First-principles data

Calculations on Cs₂AgInCl₆ double perovskite with MACE-MPA-0 (machine-learned potential) yield a unit cell volume of 1224 Å³ and a number of formula units Z of 4.
With revPBE, we obtain for NiCu2 (I4/mmm) a unit cell volume (Z = 2) of 71.20 Å³.
Calculations on the gallium yttrium nitride Ga₂Y₃N₅ (C2/m) with PBEsol yield a unit cell volume (20 atoms) of 257.6 Å³ and a volume per atom of 12.88 Å³.
Calculations on the Mo-Cu compound Mo₃Cu (Pm3̄n) with MACE-MPA-0 (machine-learned potential) yield a unit cell volume of 121.2 Å³, a number of atoms in the cell of 8 and a volume per atom of 15.14 Å³.